r²SCAN run on CoIrSnZr (space group F-43m, No. 216) finished: shortest Co–Sn bond length = 2.79 Å, shortest Zr–Co bond length = 2.79 Å, shortest Zr–Ir bond length = 2.79 Å
r²SCAN run on Cu2OSc6 (space group P21/c, No. 14) finished: shortest Sc–O bond length = 2.22 Å, shortest Sc–Cu bond length = 2.53 Å